Compound & Symmetry & System & Method & Remark & Result \\
\hline
CaMgSbH & P4/nmm & - & TPSSh & - & calculated E$_{g}$^dir 1.579 eV \\
SnCuAg₂Se₄ & I4̄ & (001) surface plane, half a layer of Se termination above AgCu & r2SCAN+rVV10 & - & vacuum work function 5.4 eV \\
CaBiN & Pmmn & - & PET-OMAD-S (machine-learned potential) & - & frequency of the lowest Γ-point optical mode (negative values denote imaginary frequencies) 45.97 cm⁻¹ \\
Na2CuAlF7 & Imma & - & DFT (r2SCAN) & - & shortest Al–F distance 1.80 angstrom; shortest Cu–F distance 1.88 angstrom; shortest Na–F distance 2.21 angstrom \\
barium calcium chloride (Ba$_{2}$CaCl$_{6}$) & Immm & - & r2SCAN+SOC & - & SOC-induced valence-band spin splitting 0.00 meV; linear-in-k valence-band spin-splitting parameter 0.00 eV Å; energy separation of the spin-split conduction bands 0.00 meV; linear spin-splitting coefficient of the conduction band 0.00 eV Å \\
platinum gold phosphide (Pt$_{5}$AuP) & P4/mmm & - & DFT (r2SCAN) & - & C11 291 GPa; C12 246 GPa; C13 175 GPa; C33 308 GPa; C44 37.8 GPa; C66 130 GPa \\
CS$_{2}$ (carbon disulfide) & P4$_{2}$/mnm & - & AFQMC & - & cohesion energy 4.181 eV per atom \\
rock-salt NaI(100)/rhombohedral RbTmO$_{2}$(0001) heterointerface & - & - & r2SCAN+rVV10 with HSE06 band edges & 4f levels left out & valence band offset E$_{v}$(film) − E$_{v}$(substrate) -3.80 eV; conduction band offset E$_{c}$(film) − E$_{c}$(substrate) -4.44 eV \\
yttrium scandium selenide (Y$_{2}$Sc$_{3}$Se$_{6}$) & C2/m & - & DFT (r2SCAN) & - & volume 23 Å^3/atom \\
magnesium gold gallium selenide (Mg$_{2}$AuGaSe$_{4}$) & I$\bar{4}$2m & - & r2SCAN+D3(BJ) & - & m$_{e}$* 0.15 mₑ \\
Rb$_{2}$KAsBr$_{6}$ & Fm$\bar{3}$m & - & hybrid DFT (HSE06) & - & calculated band-gap energy 3.7 eV \\
Co-Pt-Cu-Ni compound Co$_{2}$Pt$_{6}$Cu$_{5}$Ni$_{3}$ & C2 & - & DFT-PBEsol & doubtful: it relaxed to a cell whose proportions differ from the given one's by over 8% & calculated band-gap energy 0.0 eV \\